We ran G₀W₀@r2SCAN+U on orthorhombic NiPd$_3$O$_6$ [Pbam, #55] (start: r²SCAN+U) and found that its splitting of the conduction edge between the spins by G0W0 from r2SCAN+U is 0.00 eV and its splitting of the valence edge between the spins by G0W0 from r2SCAN+U is 0.00 eV.